First-principles data

crystal & space group & functional & remark & result \\
\hline
ZnGeO3 & Amm2 & DFT-HSE06 & - & unit cell volume 143.5 Å³; number of formula units Z 2; volume per atom 14.35 Å³ \\
Te & Pm-3m & rSCAN & - & volume of the conventional unit cell 32.28 Å³; number of atoms in the cell 1 \\
AcNiRu & Imma & DFT-r2SCAN & - & unit cell volume (12 atoms) 226.8 Å³ \\
BaSrMgS2I2 & I4mm & DFT-PBEsol & - & cell volume V (Z = 2) 415.0 Å³ \\
SrMg5Sb4 & P-3m1 & DFT (LDA) & - & conventional cell volume 267.7 Å³; number of formula units Z 1; volume per atom 26.77 Å³ \\
W3Cu & Immm & EAM (force field) & doubtful: it relaxed to a cell whose proportions differ from the given one's by over 8% & unit cell volume 122.9 Å³; number of atoms in the cell 8 \\
Ba2Ca4P2SbAs & I4mm & DFT-PBEsol & - & unit cell volume 721.5 Å³; number of atoms in the cell 20 \\
Al2Ge2O7 & C2/c & SevenNet-0 (machine-learned potential) & - & volume of the conventional unit cell 522.4 Å³; number of atoms in the cell 44; volume per atom 11.87 Å³ \\
Zr2SnO3 & P-6m2 & DFT-PBEsol & - & unit cell volume (Z = 1) 83.67 Å³ \\
Cu2Ag5In3 & Pm & WC & - & conventional cell volume 182.4 Å³; number of atoms in the cell 10 \\
Sr6Sn2O & P-3m1 & MACE-MPA-0 (machine-learned potential) & - & cell volume V (Z = 1) 285.5 Å³ \\
KAlH2 & Cmcm & DFT-PBEsol & - & conventional cell volume 298.6 Å³; number of atoms in the cell 16 \\